Simulation summary

According to DFT-r2SCAN, Pd5YCaGe2 (space group P4/mmm, No. 123) has an energy above the hull (EAH) of 71 meV atom⁻¹, a crystal binding energy relative to isolated atoms of 4.58 eV atom⁻¹, a total DOS at the Fermi energy of 0.51 per eV per atom, a bare Sommerfeld coefficient of 10.80 mJ/(mol K²) and a mass per unit volume of 8.37 g/cm3.

At the DFT-r2SCAN level, GaMg3La4 (space group P4/mmm, No. 123) shows an energy above the hull (EAH) of 30 meV atom⁻¹, a crystal binding energy relative to isolated atoms of 3.21 eV atom⁻¹, a total DOS at the Fermi energy of 1.00 per eV per atom, a bare Sommerfeld coefficient of 18.80 mJ/(mol K²) and a mass per unit volume of 4.79 g/cm3.

At the DFT-r2SCAN level, Au4YCa (space group Amm2, No. 38) shows an energy above the hull (EAH) of 109 meV atom⁻¹, a crystal binding energy relative to isolated atoms of 4.05 eV atom⁻¹, a total DOS at the Fermi energy of 0.50 per eV per atom, a bare Sommerfeld coefficient of 7.14 mJ/(mol K²), a mass per unit volume of 11.83 g/cm3 and a formation energy per atom including spin-orbit coupling of -0.725 eV atom⁻¹.

According to DFT-r2SCAN, CuCo2La2 (space group Immm, No. 71) has an energy above the hull (EAH) of 87 meV atom⁻¹, a crystal binding energy relative to isolated atoms of 4.26 eV atom⁻¹, a total DOS at the Fermi energy of 0.58 per eV per atom, a bare Sommerfeld coefficient of 6.85 mJ/(mol K²) and a mass per unit volume of 7.63 g/cm3.

According to DFT-r2SCAN, CuNi3Y2 (space group P63/mmc, No. 194) has an energy above the hull (EAH) of 25 meV atom⁻¹, a crystal binding energy relative to isolated atoms of 4.67 eV atom⁻¹, a total DOS at the Fermi energy of 0.47 per eV per atom, a bare Sommerfeld coefficient of 6.72 mJ/(mol K²) and a mass per unit volume of 7.46 g/cm3.

According to DFT-r2SCAN, Sr3Ag2Ga9 (space group Immm) has an energy above the hull (EAH) of 41 meV atom⁻¹, a crystal binding energy relative to isolated atoms of 3.03 eV atom⁻¹, a total DOS at the Fermi energy of 0.22 per eV per atom, a bare Sommerfeld coefficient of 7.3 mJ/(mol K²) and a mass per unit volume of 6.30 g/cm3.

According to r²SCAN+rVV10, Bi4Ag3ScBa2 (space group P-4m2, No. 115) has an energy above the hull (EAH) of 85 meV atom⁻¹, a crystal binding energy relative to isolated atoms of 3.41 eV atom⁻¹, a total DOS at the Fermi energy of 0.42 per eV per atom, a bare Sommerfeld coefficient of 9.9 mJ/(mol K²), a mass per unit volume of 8.29 g/cm3 and a formation energy per atom including spin-orbit coupling of -0.548 eV atom⁻¹.

According to DFT-r2SCAN, Zn4Pd2Ca3 (space group C2/m, No. 12) has an energy above the hull (EAH) of 62 meV atom⁻¹, a crystal binding energy relative to isolated atoms of 2.73 eV atom⁻¹, a total DOS at the Fermi energy of 0.57 per eV per atom, a bare Sommerfeld coefficient of 12.15 mJ/(mol K²) and a mass per unit volume of 5.25 g/cm3.

At the DFT-r2SCAN level, Ti4BaS8 (space group R-3m, No. 166) shows an energy above the hull (EAH) of 0.0 meV atom⁻¹, a crystal binding energy relative to isolated atoms of 5.16 eV atom⁻¹, a total DOS at the Fermi energy of 0.46 per eV per atom, a bare Sommerfeld coefficient of 14.2 mJ/(mol K²) and a mass per unit volume of 3.10 g/cm3.

According to DFT-r2SCAN, Rh2In (space group Pnma) has an energy above the hull (EAH) of 98 meV atom⁻¹, a crystal binding energy relative to isolated atoms of 4.67 eV atom⁻¹, a total DOS at the Fermi energy of 0.93 per eV per atom, a bare Sommerfeld coefficient of 6.57 mJ/(mol K²) and a mass per unit volume of 11.35 g/cm3.

According to DFT-r2SCAN, ScMgPt2Al2 (space group P-3m1) has an energy above the hull (EAH) of 65 meV atom⁻¹, a crystal binding energy relative to isolated atoms of 5.06 eV atom⁻¹, a total DOS at the Fermi energy of 0.44 per eV per atom, a bare Sommerfeld coefficient of 6.24 mJ/(mol K²), a mass per unit volume of 8.55 g/cm3 and a formation energy per atom including spin-orbit coupling of -0.999 eV atom⁻¹.

According to DFT-r2SCAN, CuZn (space group C2/m) has an energy above the hull (EAH) of 18 meV atom⁻¹, a crystal binding energy relative to isolated atoms of 2.78 eV atom⁻¹, a total DOS at the Fermi energy of 0.25 per eV per atom, a bare Sommerfeld coefficient of 1.16 mJ/(mol K²) and a mass per unit volume of 8.58 g/cm3. In the lab, CuZn (zhanghengite, Pm-3m) shows a density of 8.32 g/cm³ (calculated from X-ray cell).

According to DFT-r2SCAN, Ag3GeSe2S2 (space group C2, No. 5) has an energy above the hull (EAH) of 41 meV atom⁻¹, a crystal binding energy relative to isolated atoms of 3.14 eV atom⁻¹, a total DOS at the Fermi energy of 0.91 per eV per atom, a bare Sommerfeld coefficient of 17.12 mJ/(mol K²) and a mass per unit volume of 5.36 g/cm3.

According to DFT-r2SCAN, Sc3Mn8Al (space group P1) has an energy above the hull (EAH) of 65 meV atom⁻¹, a crystal binding energy relative to isolated atoms of 3.57 eV atom⁻¹, a total DOS at the Fermi energy of 0.89 per eV per atom, a bare Sommerfeld coefficient of 25.1 mJ/(mol K²) and a mass per unit volume of 5.04 g/cm3.

At the DFT-r2SCAN level, Al2CaGe2 (space group P63/mmc, No. 194) shows an energy above the hull (EAH) of 41 meV atom⁻¹, a crystal binding energy relative to isolated atoms of 3.85 eV atom⁻¹, a total DOS at the Fermi energy of 0.11 per eV per atom, a bare Sommerfeld coefficient of 1.25 mJ/(mol K²) and a mass per unit volume of 3.67 g/cm3.

At the DFT-r2SCAN level, Ti4Y2Si3N3 (space group C2/c, No. 15) shows an energy above the hull (EAH) of 99 meV atom⁻¹, a crystal binding energy relative to isolated atoms of 5.92 eV atom⁻¹, a total DOS at the Fermi energy of 0.45 per eV per atom, a bare Sommerfeld coefficient of 12.8 mJ/(mol K²) and a mass per unit volume of 4.95 g/cm3.

According to DFT-r2SCAN, Zn5La6 (space group Immm, No. 71) has an energy above the hull (EAH) of 41 meV atom⁻¹, a crystal binding energy relative to isolated atoms of 3.08 eV atom⁻¹, a total DOS at the Fermi energy of 1.05 per eV per atom, a bare Sommerfeld coefficient of 27.1 mJ/(mol K²) and a mass per unit volume of 6.22 g/cm3.

According to r²SCAN+rVV10, CuCsI2Cl6 (space group P-1, No. 2) has an energy above the hull (EAH) of 76 meV atom⁻¹, a crystal binding energy relative to isolated atoms of 2.40 eV atom⁻¹, a total DOS at the Fermi energy of 0.33 per eV per atom, a bare Sommerfeld coefficient of 7.7 mJ/(mol K²), a mass per unit volume of 3.59 g/cm3 and a formation energy per atom including spin-orbit coupling of -0.833 eV atom⁻¹.

According to DFT-r2SCAN, Ir3Ru2Gd2B4 (space group Fmmm, No. 69) has an energy above the hull (EAH) of 0.0 meV atom⁻¹, a crystal binding energy relative to isolated atoms of 6.81 eV atom⁻¹, a total DOS at the Fermi energy of 0.47 per eV per atom, a bare Sommerfeld coefficient of 12.1 mJ/(mol K²), a mass per unit volume of 12.39 g/cm3 and a formation energy per atom including spin-orbit coupling of -0.732 eV atom⁻¹.

At the DFT-r2SCAN level, ZnMgCaSr (space group F-43m, No. 216) shows an energy above the hull (EAH) of 94 meV atom⁻¹, a crystal binding energy relative to isolated atoms of 1.84 eV atom⁻¹, a total DOS at the Fermi energy of 0.79 per eV per atom, a bare Sommerfeld coefficient of 7.44 mJ/(mol K²) and a mass per unit volume of 2.98 g/cm3.

According to r²SCAN+rVV10, Sb2Se (space group C2/m, No. 12) has an energy above the hull (EAH) of 76 meV atom⁻¹, a crystal binding energy relative to isolated atoms of 2.85 eV atom⁻¹, a total DOS at the Fermi energy of 0.31 per eV per atom, a bare Sommerfeld coefficient of 2.22 mJ/(mol K²), a mass per unit volume of 6.23 g/cm3 and a formation energy per atom including spin-orbit coupling of -0.080 eV atom⁻¹.

According to DFT-r2SCAN, ScYAs (space group I4/mmm, No. 139) has an energy above the hull (EAH) of 47 meV atom⁻¹, a crystal binding energy relative to isolated atoms of 4.84 eV atom⁻¹, a total DOS at the Fermi energy of 0.87 per eV per atom, a bare Sommerfeld coefficient of 6.18 mJ/(mol K²) and a mass per unit volume of 5.16 g/cm3.

At the DFT-r2SCAN level, GaRh4Cr3 (space group I4/mmm, No. 139) shows an energy above the hull (EAH) of 29 meV atom⁻¹, a crystal binding energy relative to isolated atoms of 4.67 eV atom⁻¹, a total DOS at the Fermi energy of 0.99 per eV per atom, a bare Sommerfeld coefficient of 18.56 mJ/(mol K²) and a mass per unit volume of 9.72 g/cm3.

According to r²SCAN+rVV10, V4SiTe4 (space group Pbam, No. 55) has an energy above the hull (EAH) of 51 meV atom⁻¹, a crystal binding energy relative to isolated atoms of 4.39 eV atom⁻¹, a total DOS at the Fermi energy of 0.31 per eV per atom, a bare Sommerfeld coefficient of 6.48 mJ/(mol K²), a mass per unit volume of 5.91 g/cm3 and a formation energy per atom including spin-orbit coupling of -0.541 eV atom⁻¹.